Computed values

## Hg$_2$ZnS$_3$ (#36), conduction-band electrons
HSE06 + spin-orbit coupling results
Seebeck coefficient at 300 K and a carrier concentration of 1e+18 cm⁻³: -227 μV K⁻¹
Seebeck coefficient at 300 K and a carrier concentration of 1e+19 cm⁻³: -78 μV K⁻¹
Seebeck coefficient at 300 K and a carrier concentration of 1e+20 cm⁻³: -22 μV K⁻¹

## Hf$_2$N$_2$S (#71), free holes
HSE06 + spin-orbit coupling results
Seebeck coefficient at 300 K and a carrier concentration of 1e+18 cm⁻³: 477 μV K⁻¹
Seebeck coefficient at 300 K and a carrier concentration of 1e+19 cm⁻³: 284 μV K⁻¹
Seebeck coefficient at 300 K and a carrier concentration of 1e+20 cm⁻³: 121 μV K⁻¹
Seebeck coefficient at 300 K and a carrier concentration of 1e+21 cm⁻³: 21 μV K⁻¹

## BaYSe$_2$F (#123), conduction-band electrons
HSE06 + spin-orbit coupling results
Seebeck coefficient at 300 K and a carrier concentration of 1e+18 cm⁻³: -390 μV K⁻¹
Seebeck coefficient at 300 K and a carrier concentration of 1e+19 cm⁻³: -201 μV K⁻¹
Seebeck coefficient at 300 K and a carrier concentration of 1e+20 cm⁻³: -63 μV K⁻¹

## K2PdAs2 (Cmcm), holes
r²SCAN + spin-orbit coupling results
remark: The undoped crystal's own electrons and holes change the coefficient by 10 μV/K or more up to 10¹⁸ per cm³ at 600 K and up to 10¹⁹ at 900 K, and the second set's often at heavier doping and lower temperature too. Those values hang on the gap, and on giving electrons and holes the same relaxation time. r2SCAN usually makes a gap too narrow. HSE06 gives these bands a gap of 1.53 eV
Seebeck coefficient at 300 K and a carrier concentration of 1e+18 cm⁻³: 652 μV K⁻¹
Seebeck coefficient at 300 K and a carrier concentration of 1e+19 cm⁻³: 454 μV K⁻¹
Seebeck coefficient at 300 K and a carrier concentration of 1e+20 cm⁻³: 254 μV K⁻¹
Seebeck coefficient at 300 K and a carrier concentration of 1e+21 cm⁻³: 50 μV K⁻¹

## AgCuS (Pnma), holes
r²SCAN + spin-orbit coupling results
remark: The undoped crystal's own electrons and holes change the coefficient by 10 μV/K or more up to 10¹⁸ per cm³ at 600 K and up to 10¹⁹ at 900 K, and the second set's often at heavier doping and lower temperature too. Those values, of which some even have their sign reversed, hang on the gap, and on giving electrons and holes the same relaxation time. r2SCAN usually makes a gap too narrow
Seebeck coefficient at 300 K and a carrier concentration of 1e+18 cm⁻³: 512 μV K⁻¹
Seebeck coefficient at 300 K and a carrier concentration of 1e+19 cm⁻³: 317 μV K⁻¹
Seebeck coefficient at 300 K and a carrier concentration of 1e+20 cm⁻³: 148 μV K⁻¹
Seebeck coefficient at 300 K and a carrier concentration of 1e+21 cm⁻³: 65 μV K⁻¹

## 9R-BaSiO$_3$, free holes
HSE06 + spin-orbit coupling results
Seebeck coefficient at 300 K and a carrier concentration of 1e+18 cm⁻³: 580 μV K⁻¹
Seebeck coefficient at 300 K and a carrier concentration of 1e+19 cm⁻³: 383 μV K⁻¹
Seebeck coefficient at 300 K and a carrier concentration of 1e+20 cm⁻³: 196 μV K⁻¹
Seebeck coefficient at 300 K and a carrier concentration of 1e+21 cm⁻³: 64 μV K⁻¹

## SrY2GeN4 (Cmcm), holes
HSE06 + spin-orbit coupling results
Seebeck coefficient at 300 K and a carrier concentration of 1e+18 cm⁻³: 540 μV K⁻¹
Seebeck coefficient at 300 K and a carrier concentration of 1e+19 cm⁻³: 347 μV K⁻¹
Seebeck coefficient at 300 K and a carrier concentration of 1e+20 cm⁻³: 193 μV K⁻¹
Seebeck coefficient at 300 K and a carrier concentration of 1e+21 cm⁻³: 104 μV K⁻¹

## PbB$_4$O$_7$ (#31), free holes
r²SCAN + spin-orbit coupling results
Seebeck coefficient at 300 K and a carrier concentration of 1e+18 cm⁻³: 578 μV K⁻¹
Seebeck coefficient at 300 K and a carrier concentration of 1e+19 cm⁻³: 381 μV K⁻¹
Seebeck coefficient at 300 K and a carrier concentration of 1e+20 cm⁻³: 195 μV K⁻¹
Seebeck coefficient at 300 K and a carrier concentration of 1e+21 cm⁻³: 62 μV K⁻¹

## Cu$_2$HgSiSe$_4$ (#121), conduction-band electrons
HSE06 + spin-orbit coupling results
Seebeck coefficient at 300 K and a carrier concentration of 1e+18 cm⁻³: -222 μV K⁻¹
Seebeck coefficient at 300 K and a carrier concentration of 1e+19 cm⁻³: -77 μV K⁻¹
Seebeck coefficient at 300 K and a carrier concentration of 1e+20 cm⁻³: -38 μV K⁻¹

## Ba$_3$Sr$_3$As$_4$P$_2$ (#189), conduction-band electrons
HSE06 + spin-orbit coupling results
Seebeck coefficient at 300 K and a carrier concentration of 1e+18 cm⁻³: -405 μV K⁻¹
Seebeck coefficient at 300 K and a carrier concentration of 1e+19 cm⁻³: -216 μV K⁻¹
Seebeck coefficient at 300 K and a carrier concentration of 1e+20 cm⁻³: -79 μV K⁻¹
Seebeck coefficient at 300 K and a carrier concentration of 1e+21 cm⁻³: -28 μV K⁻¹

## Zn2GeF6 (P-31m), electrons
HSE06 + spin-orbit coupling results
Seebeck coefficient at 300 K and a carrier concentration of 1e+18 cm⁻³: -437 μV K⁻¹
Seebeck coefficient at 300 K and a carrier concentration of 1e+19 cm⁻³: -244 μV K⁻¹
Seebeck coefficient at 300 K and a carrier concentration of 1e+20 cm⁻³: -86 μV K⁻¹
Seebeck coefficient at 300 K and a carrier concentration of 1e+21 cm⁻³: -22 μV K⁻¹

## In2TeSe2 (C2/m), electrons
r²SCAN + spin-orbit coupling results
remark: The undoped crystal's own electrons and holes change the coefficient by 10 μV/K or more up to 10¹⁹ per cm³ at 900 K, and the second set's often at heavier doping and lower temperature too. Those values hang on the gap, and on giving electrons and holes the same relaxation time. r2SCAN usually makes a gap too narrow. HSE06 gives these bands a gap of 0.91 eV
Seebeck coefficient at 300 K and a carrier concentration of 1e+18 cm⁻³: -404 μV K⁻¹
Seebeck coefficient at 300 K and a carrier concentration of 1e+19 cm⁻³: -226 μV K⁻¹
Seebeck coefficient at 300 K and a carrier concentration of 1e+20 cm⁻³: -105 μV K⁻¹
Seebeck coefficient at 300 K and a carrier concentration of 1e+21 cm⁻³: -41 μV K⁻¹